Simulation summary

When Al₂Pd₂Rh in Cmmm is calculated with r²SCAN, the unit cell volume (Z = 2) is 143.6 Å³. When Ti5Tl3 in Cmmm is calculated with GGA-PBEsol, the cell volume V (16 atoms) is 295.1 Å³. When Br₅K₂STa in I4mm is calculated with PET-OMAD-S (machine-learned potential), the cell volume V (Z = 2) is 543.0 Å³. We ran GGA-PBEsol on O₈SiZr₃ in P4̄m2 and found that its unit-cell volume is 127.2 Å³ and its number of atoms in the cell is 12. We ran r2SCAN+rVV10 on CsCaPmCl6 in P-31c and found that its unit-cell volume is 643.0 Å³ and its number of atoms in the cell is 18. When CaCu2GeS4 in I222 is calculated with HSE, the cell volume V is 332.9 Å³, the number of atoms in the cell is 16 and the volume per atom is 20.80 Å³. We ran r²SCAN on BaRu2Ge2 in I4/mmm and found that its unit-cell volume is 213.0 Å³, its number of formula units Z is 2 and its volume per atom is 21.30 Å³. We ran GGA-PBE on alpha-GaN and found that its unit cell volume is 47.00 Å³ and its number of formula units Z is 2. We ran r2SCAN+rVV10 on NaMo8Sb in P4/nmm and found that its unit cell volume (20 atoms) is 350.6 Å³ and its volume per atom is 17.53 Å³. When Hg₅STe₄ in Imm2 is calculated with r²SCAN, the conventional cell volume is 669.9 Å³ and the number of formula units Z is 2. We ran r2SCAN+rVV10 on Ag₃Ga₂P₃ in P2 and found that its unit cell volume is 1374 Å³ and its number of formula units Z is 9. We ran r2SCAN+rVV10 on Rb2NiF4 in I4/mmm and found that its unit cell volume (14 atoms) is 223.6 Å³. When stannite Cu2ZnGeSe4 in I-42m is calculated with HSE, the volume of the unit cell is 353.8 Å³, the number of atoms in the cell is 16 and the volume per atom is 22.11 Å³. When CaIrN in P4₂/mmc is calculated with r2SCAN+rVV10, the unit cell volume is 97.92 Å³ and the number of atoms in the cell is 6. We ran SevenNet-l3i5 (machine-learned potential) on As₂Ge₂HfZr in P4mm and found that its cell volume is 112.7 Å³ and its number of atoms in the cell is 6. We ran PET-OMat-S (machine-learned potential) on γ-N₄Si₃ and found that its cell volume is 472.2 Å³ and its number of formula units Z is 8. When MgPt₂Ti in P4/mmm is calculated with PET-OMat-S (machine-learned potential), the unit-cell volume (4 atoms) is 63.41 Å³ and the volume per atom is 15.85 Å³. We ran r²SCAN on Co in Fm3̄m and found that its unit cell volume (4 atoms) is 43.32 Å³. When C₁₀H₆S₂ in P1̄ is calculated with rVV10, the cell volume is 399.5 Å³ and the number of atoms in the cell is 36. When CaMg₅Sb₄ in P3̄m1 is calculated with r2SCAN+rVV10, the unit cell volume (Z = 1) is 270.3 Å³ and the volume per atom is 27.03 Å³. When GeIn₄S₃ in I4/mmm is calculated with GGA-PBEsol, the unit cell volume (16 atoms) is 346.1 Å³. We ran r²SCAN on marcasite-type As₂Os and found that its cell volume (Z = 2) is 102.0 Å³. We ran PET-OMat-S (machine-learned potential) on Bi₂MgPb in P4/mmm and found that its volume of the conventional unit cell (4 atoms) is 118.6 Å³. We ran r²SCAN on La₅Si₂Zn in I4/mcm and found that its unit cell volume is 925.8 Å³ and its number of atoms in the cell is 32. When GeRuTe in P2₁/c is calculated with r²SCAN, the cell volume V (Z = 4) is 232.9 Å³. When Br₄ClIn₃Na₂ in C2/m is calculated with PET-MAD-S 1.6 (machine-learned potential), the cell volume V (Z = 2) is 626.8 Å³. We ran r2SCAN+U on LiO₁₀V₄ in P1̄ and found that its conventional cell volume (30 atoms) is 373.5 Å³. We ran r²SCAN on Pb₃STe₂ in C2/m and found that its conventional cell volume (12 atoms) is 382.8 Å³. We ran r²SCAN on Cs₂O₁₂PaPt₃ in R3̄m and found that its unit cell volume (hexagonal axes, 54 atoms) is 862.4 Å³ and its volume per atom is 15.97 Å³. When GeSn in C2/m is calculated with GGA-PBE, the unit-cell volume is 190.6 Å³ and the number of formula units Z is 4. When GaAl3N4 in Cmcm is calculated with HSE, the volume of the conventional unit cell (32 atoms) is 354.2 Å³. We ran LDA on CaGa2 in I41/amd and found that its cell volume is 254.5 Å³ and its number of atoms in the cell is 12.